Compound, Symmetry, Theory, Result
InN4Sc3, I4/mmm, DFT (r2SCAN), unit cell volume 187.3 Å³; number of formula units Z 2
K2MoF5, Pnma, r2SCAN+U, unit cell volume 531.8 Å³; number of formula units Z 4
O5Pb2Ru2, P4/mmm, DFT (PBEsol), unit cell volume (Z = 1) 120.3 Å³
HgNi, Pm-3m, r2SCAN+rVV10, unit cell volume (2 atoms) 29.61 Å³
CdHg3S4, P-43m, hybrid DFT (HSE06), unit cell volume 206.8 Å³; number of formula units Z 1
CdPbY, I4/mmm, DFT (r2SCAN), unit cell volume (Z = 4) 316.3 Å³; volume per atom 26.36 Å³
strontium hafnium selenide (SrHfSe3), P-1, DFT (PBEsol), unit cell volume (10 atoms) 268.3 Å³
Mg4STe3, Amm2, r2SCAN+rVV10, unit cell volume 484.7 Å³; number of formula units Z 2; volume per atom 30.29 Å³
OTi6, P-31m, vdW-DF-C09, unit cell volume 104.0 Å³; number of formula units Z 1
Sn5SrZn, R3m, DFT (r2SCAN), "unit cell volume (hexagonal axes, 21 atoms) 676.4 Å³; volume per atom 32.21 Å³"
CaGaIrZn, R3m, optB88-vdW, "unit cell volume (hexagonal axes, Z = 3) 250.0 Å³; volume per atom 20.83 Å³"
Cu3V, P63/mmc, SevenNet-l3i5 (machine-learned potential), unit cell volume (8 atoms) 99.63 Å³